HfZrTi6Ge4 (space group Amm2) | DFT (PBEsol) | volume of the unit cell 398.7 Å³ | number of formula units Z 2
BaCa3O4 (space group No. 221) | rSCAN | volume of the unit cell 129.5 Å³ | number of formula units Z 1
LaYO3 (space group No. 11) | MACE-MPA-0 (machine-learned potential) | cell volume (Z = 2) 152.3 Å³ | volume per atom 15.23 Å³
RaAg2Au4 (space group No. 2) | r2SCAN meta-GGA | unit cell volume (Z = 10) 1595 Å³ | volume per atom 22.78 Å³
Cr6O11 (space group No. 2) | r²SCAN+U | unit cell volume (Z = 2) 327.8 Å³
zircon-type ScPO4 (space group I41/amd) | DFT-LDA | cell volume 243.7 Å³ | number of atoms in the cell 24
Cs2S (space group No. 225) | r²SCAN+rVV10 | unit cell volume 525.8 Å³ | number of formula units Z 4 | volume per atom 43.82 Å³
CoCu2 (space group Fm-3m) | MACE-MPA-0 (machine-learned potential) | unit cell volume (Z = 4) 175.4 Å³
CdSn2Se3 (space group No. 164) | TPSS | unit cell volume (6 atoms) 156.8 Å³
RuCu3 (space group No. 123) | vdW-DF | unit cell volume 52.79 Å³ | number of atoms in the cell 4
Ta2CSi (space group No. 25) | DFT (PBE) | cell volume V (Z = 1) 58.22 Å³
BaLaTe2 (space group No. 166) | SOGGA | unit-cell volume (hexagonal axes) 431.1 Å³ | number of formula units Z 3
InFeCl6 (space group No. 2) | r2SCAN meta-GGA | cell volume (Z = 1) 184.9 Å³
YAlSi2 (space group No. 164) | PET-OMat-S (machine-learned potential) | unit-cell volume 157.6 Å³ | number of atoms in the cell 8
TiSi2O6 (space group C2) | SevenNet-l3i5+D3(BJ) (machine-learned potential) | unit cell volume (Z = 2) 257.8 Å³
BeZnAsI (space group P21/m) | r²SCAN+rVV10 | cell volume V (8 atoms) 186.2 Å³
Zr5Co (space group No. 63) | r2SCAN meta-GGA | cell volume V 503.8 Å³ | number of atoms in the cell 24
Ta4FeCo (space group No. 97) | PET-OMat-S (machine-learned potential) | volume of the unit cell (Z = 2) 187.9 Å³
KBiCuCl6 (space group No. 5) | r²SCAN+U+rVV10 | volume of the unit cell 516.4 Å³ | number of formula units Z 2
ZnCd3Se2STe (space group Pm) | DFT (PBE) | unit cell volume 228.8 Å³ | number of atoms in the cell 8
ordered PbS0.5Se0.5 (space group No. 38) | rev-vdW-DF2 | volume of the conventional unit cell 219.0 Å³ | number of atoms in the cell 8 | volume per atom 27.37 Å³
NaNi2SbO4 (space group No. 129) | PBE+U | unit cell volume 243.7 Å³ | number of atoms in the cell 16
In4Ga2AlP7 (space group No. 160) | r2SCAN meta-GGA | volume of the unit cell (hexagonal axes) 980.9 Å³ | number of formula units Z 3 | volume per atom 23.35 Å³
GaTa4Se9 (space group No. 156) | r²SCAN+D4 | cell volume V (Z = 1) 417.1 Å³
In2GaN3 (space group No. 115) | GFN1-xTB (tight binding) | conventional cell volume 187.5 Å³ | number of atoms in the cell 12 | volume per atom 15.63 Å³
ScPt2Zn2Ga2 (space group No. 166) | r2SCAN meta-GGA | volume of the unit cell (hexagonal axes) 341.5 Å³ | number of atoms in the cell 21 | volume per atom 16.26 Å³
Sn5Se7 (space group C2/m) | r²SCAN+rVV10 | unit cell volume 641.5 Å³ | number of formula units Z 2 | volume per atom 26.73 Å³
Ru2GeSi (space group No. 123) | DFT (PBEsol) | cell volume V 51.70 Å³ | number of formula units Z 1
YNiNbO5 (space group No. 2) | r²SCAN+U | conventional cell volume 758.4 Å³ | number of formula units Z 8
Cs2Co2O5 (space group No. 173) | r2SCAN meta-GGA | unit-cell volume (Z = 2) 412.9 Å³
Mg2SnTe3 (space group No. 71) | r2SCAN meta-GGA | conventional cell volume 342.7 Å³ | number of atoms in the cell 12
Ti2CdSi (space group Pmmm) | r2SCAN meta-GGA | unit cell volume (4 atoms) 65.58 Å³